First-principles data

Crystal & Space group & Case & Functional & Remark & Result \\
\hline
CaF2 & Pnma & F vacancy, site 4c at 0.48 0.25 0.84 & r2SCAN with HSE06 band edges & - & no. of unpaired e⁻ (charge +1) 0.00; no. of unpaired e⁻ (charge 0) 1; no. of unpaired e⁻ (charge -1) 0.00 \\
GaCo$_2$V$_2$Sb & I$\bar{4}$2d & - & r2SCAN with spin–orbit coupling & - & spin splitting of the valence band 0.00 meV; spin splitting of the conduction band 0.00 meV \\
alpha-Al2O3 & R-3c & interstitial H & PBE0 & - & metastable donor level (1+/0) above E$_v$ 6.45 eV; metastable acceptor ionization energy (0/1-) 5.30 eV \\
V$_3$La$_5$O$_7$Se$_6$ & Pmmn & - & r2SCAN & - & net spin moment 0.19 μB per atom \\
amorphous Si39Ti31Nb30 oxide & - & - & r2SCAN & a learned potential made the glass & dielectric constant κ (static) 11.1 \\
Ga$_3$OsBa & Pm$\bar{3}$m & - & r2SCAN & - & intensity reflection coefficient at 450 nm 43 %; intensity reflection coefficient at 550 nm 39 %; intensity reflection coefficient at 633 nm 37 %; intensity reflection coefficient at 650 nm 36 % \\
WCrYO$_6$ & Pna2$_1$ & - & r2SCAN+U & - & convex hull distance ΔE$_{hull}$ 0.0 meV per atom; mass density 6.78 g cm⁻³ \\
Sn$_4$CuPd$_2$ & R$\bar{3}$m & - & r2SCAN & - & ΔH$_f$ -0.26 eV per atom \\
Sn$_4$CoMn & I422 & - & r2SCAN & - & ΔH$_f$ 0.06 eV per atom \\
MnCu2Ni & P4/mmm & - & BEEF-vdW & - & mean atomic volume 12.5 A^3/atom \\
VCrGaC & P-3m1 & - & r2SCAN & - & electronic DOS at the Fermi energy 0.51 per eV per atom \\
Ga$_5$CuS$_8$ & C2 & - & r2SCAN & signs depend on the cell's orientation & ionic contribution to the Pockels coefficient r$_{12}$ -0.61 pm/V; ionic contribution to the Pockels coefficient r$_{32}$ 0.63 pm/V; ionic contribution to the Pockels coefficient r$_{43}$ 0.61 pm/V; ionic contribution to the Pockels coefficient r$_{61}$ -0.55 pm/V; ionic contribution to the Pockels coefficient r$_{63}$ -0.04 pm/V; ionic contribution to the Pockels coefficient r$_{22}$ -0.03 pm/V \\
Ge2SeS & R3m & temperature: 600, bands: hse06, carriers: holes, doping: 19 & strained cells' stresses (r2SCAN+rVV10) & - & input longitudinal modulus for the AMSET calculation 64 GPa \\
TiO$_7$I$_2$ & Cmc2$_1$ & - & r2SCAN+rVV10 & without LO-TO splitting & top zone-centre optical mode 880 cm^-1 \\
Zn$_2$HgMgTe$_4$ & P$\bar{4}$m2 & - & r2SCAN+D4 & - & hole eff. mass (directional harmonic avg.) 0.240 m0 \\
V$_{11}$AuAg$_{12}$F$_{72}$ & P2/m & - & HSE06 & - & calculated E$_{gap}$ 1.93 eV \\
TiLa$_3$K$_3$S$_8$ & R$\bar{3}$m & - & r2SCAN+rVV10 shifted to the HSE06 gap & - & static refractive index n(0) 2.26; ε$_∞$ 5.12; refractive index at 589 nm 2.50; birefringence Δn at long wavelengths 0.213; optical anisotropy Δn (589 nm) 0.330; photon energy hν at the 1 per micron onset of direct absorption 2.55 eV \\
Be$_3$Cd$_4$Si$_3$O$_{12}$Te & P$\bar{4}$3n & - & r2SCAN & - & one-dimensional rms displacement of Cd atoms at 298 K 0.096 Å; one-dimensional rms displacement of Be atoms at 298 K 0.080 Å; one-dimensional rms displacement of Si atoms at 298 K 0.068 Å; one-dimensional rms displacement of O atoms at 298 K 0.090 Å; one-dimensional rms displacement of Te atoms at 298 K 0.100 Å \\
W$_2$Y$_2$O$_9$ & P2$_1$/c & - & r2SCAN & - & mean atomic volume 12.1 A^3/atom \\
Ti$_2$CaBa$_3$O$_8$ & P$\bar{3}$m1 & - & r2SCAN & - & incompressibility 78 GPa \\
KCuAuBr6 & P1 & - & r2SCAN+rVV10 shifted to the HSE06 gap & - & calculated absorption onset relative to the band gap 0.14 eV; photon energy hν at the 10 per micron onset of direct absorption 2.22 eV; absorption coefficient at 589 nm from direct transitions 0.28 per μm; ideal PCE at 0.5 μm absorber thickness (direct transitions only) 19.6 % \\
H$_6$OF$_4$ & P$\bar{1}$ & - & r2SCAN+rVV10 & - & mean atomic volume 8.1 A^3/atom \\
Co4Ni8Cu & C2/m & - & PBEsol & - & net spin moment 0.89 μB per atom \\
Co$_2$PdPt & Cmmm & - & r2SCAN & - & mean atomic volume 13.2 A^3/atom \\
Ga$_2$Ir$_3$Mg & P4/mmm & (001) surface plane, half a plane of Ir termination above Ga & r2SCAN & - & direction-averaged surface stress (tensile positive) 1.3 N/m \\
In$_4$Mg$_7$Ca$_3$ & C2/m & - & r2SCAN & - & incompressibility 38 GPa \\
Cu$_2$CeCsCl$_8$ & C2/m & - & r2SCAN+U & - & electron effective mass along [010] 3.7 m0; a-axis electron effective mass 4.6 m0 \\
PdRu$_3$Zr$_4$ & Pmmm & - & r2SCAN & - & electronic DOS at the Fermi energy 0.63 per eV per atom \\
hexagonal Ta$_3$AlC$_2$(0001) deposited on hexagonal Ru(0001) & - & - & r2SCAN+rVV10 & - & work of separation 6.03 J m-2; shortest nearest-neighbor distance across the interface 2.51 Å; contact potential difference Φ(Ta$_3$AlC$_2$) − Φ(Ru) -0.0513 eV \\
WGdB$_4$ & Pbam & - & r2SCAN & - & NN B–B separation 1.76 Å; minimum W–B interatomic distance 2.37 Å; minimum Gd–B interatomic distance 2.69 Å \\
Nb4SnB3 & P63/mmc & - & r2SCAN & - & imaginary part of the interband dielectric function at 0.5 eV 38; imaginary part of the interband dielectric function at 0.75 eV 31; imaginary part of the interband dielectric function at 1 eV 35; imaginary part of the interband dielectric function at 1.25 eV 29; imaginary part of the interband dielectric function at 1.5 eV 22; imaginary part of the interband dielectric function at 2 eV 22 \\
SnGeS$_3$ & R$\bar{3}$ & - & rVV10 & - & incompressibility 36 GPa \\